Calculated properties

Calculations on trigonal In2 N2 Nb1 Ti3 [P3m1] with r²SCAN yield a ρλ along the worst axis of 44.3 ×10⁻¹⁶ Ω m² and a transport spin polarization P_t of 1 %.
Calculations on tetragonal Fe5 Hf4 Ta1 [P4/mmm] with r²SCAN yield a ρλ along the worst axis of 19.4 ×10⁻¹⁶ Ω m².
With r²SCAN, we obtain for tetragonal In4 Ir1 Pd2 [I4/mmm] a ρλ along the worst axis of 10.6 ×10⁻¹⁶ Ω m².
With r²SCAN, we obtain for tetragonal Au1 N1 Sc1 Y2 [P4/mmm] a ρλ along the worst axis of 46.8 ×10⁻¹⁶ Ω m².